| crystal | symmetry | case | method | remark | result |
|---|---|---|---|---|---|
| AlGa3PAs3 | P3m1 | +2% biaxial strain in the (0001) plane, other dimensions held | HSE06 | - | frequency of the lowest Γ-point optical mode (negative values denote imaginary frequencies) 53.77 1/cm |
| GaZr4P | P4/mcc | - | r2SCAN | - | plasma energy ħω_p 2.94 eV; Fermi velocity vF (rms) 3.43 ×10⁵ m/s; product of resistivity and mean free path 22.0 ×10⁻¹⁶ Ω m²; plasma frequency along the direction where it is lowest 2.66 eV; ωp,max 3.44 eV; ρλ product along the best axis 19.0 ×10⁻¹⁶ Ω m² |
| P63/mmc WS2(0001) on R-3m Sb2Te3(0001) | - | - | r²SCAN+rVV10 with HSE06 band edges | - | valence band lineup (film measured from the substrate) -0.713 eV; conduction band lineup (film measured from the substrate) 0.580 eV |
| Pt3Al | Pm-3m | - | r2SCAN | - | average Bader volume of Pt 17.9 Å³; average Bader volume of Al 5.1 Å³ |
| Ni2TaTe2 | Pnma | - | r²SCAN+rVV10 | - | 3d-projected local density of states at the Fermi level per eV per nickel atom 0.51; 5d-projected local density of states at the Fermi level per eV per tantalum atom 0.59; 5s-projected local density of states at the Fermi level per eV per tellurium atom 0.007; 5p-projected local density of states at the Fermi level per eV per tellurium atom 0.29 |
| Sr2Sb2O4BrCl | Pm | 1 + 1 superlattice | optB88-vdW | - | theoretical energy gap 3.36 eV |
| Mo2C (010) [Pbcn] on a V3Si (110) [Pm-3n] substrate | - | - | r²SCAN+rVV10 | - | work of separation per unit area 6.05 J m⁻²; shortest nearest-neighbor distance across the interface 1.95 angstrom; ΔΦ (film relative to the substrate) 0.48 eV |
| Al4Hf2C5 | R-3m | P interstitial defect (P(i)) | r2SCAN | with the framework broken | binding energy Eb of one inserted P atom -1.04 eV |
| CuPdBa2P2 | P-6m2 | - | HISS | - | N(E) within ~0.2 eV of EF 0.194 states/eV per atom |
| Ca(111) on O-ended PdCoO2(0001) (delafossite structure) | - | - | r²SCAN+rVV10 | this method failed its lab check | interface separation energy 5.29 J m⁻²; work of adhesion Wad (at most 2γ_metal) 1.12 J m⁻²; Young's contact angle 0 deg |
| In4NAs2Bi | I-4 | - | LDA | - | frequency of the lowest Γ-point optical mode (negative values denote imaginary frequencies) 42.26 1/cm |
| NiSrH6 | R-3m | - | WC | - | average volume per atom 8.9 Å3/atom |
| 2H-WSe2 | P63/mmc | F on Se's site, in the growth that favours it most | r²SCAN+rVV10 with HSE06 band edges | - | defect formation energy E^f for a mid-gap Fermi level 1.96 eV |
| C6H3Cl2NO2 | P2_1/m | at 4 GPa | HSE06+D3(BJ) | doubtful | hole effective mass mh* harmonically averaged over directions 2.854 m_e |
| CoHC5O4 | C2/m | - | r2SCAN | - | mean local plus induced spin moment per Co atom 3 μB |
| dehydroxylated pyrophyllite (Al2Si4O11) | - | Al antisite on the Si site (AlSi), site 2i at 0.41 0.14 0.3 | r²SCAN+rVV10 with HSE06 band edges | further charges may be stable | trap level Et − Ev (0/-) 2.08 eV; trap depth Ec − Et (0/-) 4.04 eV |